First-principles data

Compound & Symmetry & System & Theory & Remark & Result \\
\hline
cubic Laves phase ScIr2 & - & - & DFT (r2SCAN) & - & unscreened Drude ħω_p 2.89 eV; lowest plasmon energy 15.29 eV; plasmonic quality factor −ε1/ε2 at 633 nm 0.03; percentage of solar radiation absorbed by an opaque slab 32 %; T_lum (film thickness 10 nm) 8 %; avg. Im ε_inter for λ from 800 to 2500 nm 63 \\
Ge3Te4Se3 glass & - & - & r2SCAN+rVV10 & a learned potential made the glass & density 4.88 g/cc \\
orthorhombic UO2Cl & Cmcm, No. 63 & - & r2SCAN+rVV10 & - & spacing between the uppermost valence band and the next one of like spin 0.06 eV \\
Sc5In4Ga & P4/mmm & - & DFT (r2SCAN) & - & calculated energy band gap 0.00 eV \\
Ba8As3NI4 & R-3m & - & r2SCAN+rVV10 & - & energy above the convex hull 41 meV/atom; cohesive energy per atom 3.95 eV per atom; density 4.93 g/cc; DFT+SOC formation energy -1.598 eV per atom \\
monoclinic YTaN2O & P2_1/c, No. 14 & - & DFT (r2SCAN) & - & volume 12.5 Å^3/atom \\
orthorhombic TaNb2In & Cmmm, No. 65 & - & DFT (r2SCAN) & - & absorptive part of the interband relative permittivity at 3 eV 18; absorptive part of the interband relative permittivity at 5 eV 16 \\
CaPdAgGe2 & I-4m2 & - & DFT (r2SCAN) & - & electric field gradient Vzz at Ca 0.10 ×10²¹ V/m²; EFG asymmetry (Ca) 0.00; Ca quadrupolar coupling magnitude 0.099 MHz; frequency of the uppermost Ca NQR line 0.021 MHz; electric field gradient Vzz at Pd 1.58 ×10²¹ V/m²; EFG asymmetry (Pd) 0.00 \\
tetragonal MgNi2PdN & P4/mmm, No. 123 & - & DFT (r2SCAN) & - & real relative permittivity (n² − k²) at 633 nm -1.5; absorptive part ε2 of the complex permittivity for 633 nm light 15 \\
orthorhombic TaRhPt & Imm2, No. 44 & - & r2SCAN+SOC & - & volume 15.4 Å^3/atom \\
monoclinic C6H16In2N2Se5 & C2/c, No. 15 & - & hybrid DFT (HSE06) & - & calculated energy band gap 2.80 eV \\
trigonal Cs2PdF6 & P-3m1, No. 164 & under 20 GPa pressure & DFT (r2SCAN) & - & total (electronic + ionic) dielectric constant 4.7 \\